First-principles data

r2SCAN+rVV10 with HSE06 band edges predicts that tetragonal TiAlN2(001) [rock salt (100)]/hexagonal MoSe2(0001) (remark: this method failed a lab check: a barrier's change between two metals on one substrate) has an electron barrier of 0.38 eV and a hole barrier of 1.02 eV.
r2SCAN+rVV10 with HSE06 band edges predicts that the V(110)–rutile-structured TiO2(110) interface has an electron barrier of 0.34 eV.
r2SCAN+rVV10 with HSE06 band edges predicts that cubic RhSi(111)/orthorhombic Ca2SnO4(010) (remark: this method failed a lab check: a barrier's change between two metals on one substrate) has an electron barrier of 1.45 eV and a hole barrier of 3.03 eV.
r2SCAN+rVV10 with HSE06 band edges predicts that the Pt3Sn(111)–HfSiO4(101) interface has an electron barrier of 4.08 eV.
r2SCAN with hybrid band edges gives amorphous Zn0.7Al0.3O1.15 on GaN (remark: a learned potential made the glass; this method failed a lab check: barrier for electrons) an electron barrier of 0.379 eV.
r2SCAN with HSE06 band edges gives Ta5As4 on c-BN(001) (remark: this method failed its lab check) an electron barrier of 3.22 eV and a hole barrier of 2.56 eV.
r2SCAN+rVV10 with HSE06 band edges gives orthorhombic BaAg2(011)/cubic C(111) (remark: this method failed a lab check: a barrier's change between two metals on one substrate) an electron barrier of 3.88 eV and a hole barrier of 1.43 eV.
r2SCAN+rVV10 with HSE06 band edges gives rhombohedral Sb(01-15)/rhombohedral GaF3(0001) (remark: this method failed a lab check: a barrier's change between two metals on one substrate) an electron barrier of 1.93 eV and a hole barrier of 5.83 eV.
r2SCAN with HSE06 band edges gives the TaSi2/In2AsP(110) interface (remark: this method failed a lab check: a barrier's change between two contacts on one III–V crystal; this method failed a lab check: a barrier's change between two nitrides or other such compounds on Si or Ge) an electron barrier of -0.16 eV and a hole barrier of 0.91 eV.
r2SCAN+rVV10 with HSE06 band edges predicts that Im-3m Ta(100) on Pnna GeAsSe(001) (remark: this method failed a lab check: a barrier's change between two metals on one substrate) has an electron barrier of 1.21 eV and a hole barrier of 1.06 eV.
r2SCAN+rVV10 with HSE06 band edges gives MAX-phase Ti2AlN(0001)/tetragonal SrO2(001) (remark: this method failed a lab check: a barrier's change between two metals on one substrate) an electron barrier of 1.98 eV and a hole barrier of 2.72 eV.
r2SCAN+rVV10 with HSE06 band edges gives Pm-3m NbIr3(100) on Pa-3 MgSe2(100) (remark: this method failed a lab check: a barrier's change between two metals on one substrate) an electron barrier of 2.04 eV and a hole barrier of 0.624 eV.
r2SCAN+rVV10 with HSE06 band edges gives I4/mmm MoSi2(101) on R-3 MgPSe3(0001) (remark: this method failed a lab check: a barrier's change between two metals on one substrate) an electron barrier of 1.04 eV and a hole barrier of 1.96 eV.
r2SCAN with HSE06 band edges gives the HfSi2/Ge(100) interface an electron barrier of 0.46 eV and a hole barrier of 0.19 eV.
r2SCAN+rVV10 with HSE06 band edges predicts that the Au(111)–NaF(110) interface has an electron barrier of 4.47 eV.
r2SCAN+rVV10 with HSE06 band edges gives cubic YSb(100)/rhombohedral Sr3P2O8(01-12) (remark: this method failed a lab check: a barrier's change between two metals on one substrate) an electron barrier of 2.72 eV and a hole barrier of 4.82 eV.
r2SCAN with HSE06 band edges predicts that the Rh2Si/3C-SiC(110) interface (remark: this method failed its lab check) has an electron barrier of 0.80 eV and a hole barrier of 1.42 eV.
r2SCAN with HSE06 band edges predicts that Cu on AlAs(001) (remark: this method failed a lab check: a barrier's change between two contacts on one III–V crystal; this method failed a lab check: a barrier's change between two nitrides or other such compounds on Si or Ge) has an electron barrier of 0.96 eV and a hole barrier of 1.04 eV.
r2SCAN+rVV10 with HSE06 band edges predicts that R-3m B13C2(01-12) on Cmc21 Ge2ON2(110) (remark: this method failed a lab check: a barrier's change between two metals on one substrate) has an electron barrier of 0.49 eV and a hole barrier of 3.97 eV.
r2SCAN+rVV10 with HSE06 band edges predicts that tetragonal Ba2Nb5O9(001)/monoclinic As2Se3(010) (remark: this method failed a lab check: a barrier's change between two metals on one substrate) has an electron barrier of 0.82 eV and a hole barrier of 1.15 eV.
r2SCAN+rVV10 with HSE06 band edges gives Fm-3m Ca(111) on F-43m BAs(111)B (remark: this method failed a lab check: a barrier's change between two metals on one substrate) an electron barrier of 0.496 eV and a hole barrier of 1.26 eV.
r2SCAN+rVV10 with HSE06 band edges predicts that C2/m NbAs2(20-1) on F-43m BeTe(110) (remark: this method failed a lab check: a barrier's change between two metals on one substrate) has an electron barrier of 1.43 eV and a hole barrier of 0.949 eV.
r2SCAN+rVV10 with HSE06 band edges gives the Ta(110)–corundum-structured Al2O3(11−20) interface an electron barrier of 2.93 eV.
r2SCAN+rVV10 with HSE06 band edges gives hexagonal Mg(0001)/wurtz-stannite Cu2ZnSiS4(010) (remark: this method failed a lab check: a barrier's change between two metals on one substrate) an electron barrier of 0.980 eV and a hole barrier of 1.72 eV.
r2SCAN predicts that C49-TiSi2(021)/Si(110):Se_Si, interface site (1.19×10¹⁴ per cm²) (remark: another sort of site lies lower; an idealized interface; this method failed its lab check) has an electron barrier of 0.18 eV and a hole barrier of 0.60 eV.
r2SCAN+rVV10 with HSE06 band edges predicts that antiperovskite Ti3AlN(110)/monoclinic AlWO4(20-1) (remark: this method failed a lab check: a barrier's change between two metals on one substrate) has an electron barrier of 0.33 eV and a hole barrier of 2.00 eV.
r2SCAN+rVV10 with HSE06 band edges gives Cu(111) on Zr-ended CaZrO3(010) (orthorhombic perovskite structure) an electron barrier of 2.21 eV.
r2SCAN+rVV10 with HSE06 band edges gives fcc Al(100)/tetragonal BiOCl(001) (remark: this method failed a lab check: a barrier's change between two metals on one substrate) an electron barrier of -0.239 eV and a hole barrier of 3.60 eV.
r2SCAN+rVV10 with HSE06 band edges predicts that Pm-3m PdCu3(110) on Immm RbO(011) (remark: this method failed a lab check: a barrier's change between two metals on one substrate) has an electron barrier of 2.01 eV and a hole barrier of 1.49 eV.
r2SCAN with HSE06 band edges predicts that the IrSi/Si(100) interface, with interfacial Bi (remark: this method failed its lab check) has an electron barrier of 0.54 eV and a hole barrier of 0.58 eV.
r2SCAN+rVV10 with HSE06 band edges gives the W(110)–ZnTiO3(0001) interface an electron barrier of 1.08 eV.
r2SCAN+rVV10 with HSE06 band edges predicts that cubic LiZn(100)/tetragonal Cu2ZnSiTe4(001) (remark: this method failed a lab check: a barrier's change between two metals on one substrate) has an electron barrier of 0.16 eV and a hole barrier of 0.72 eV.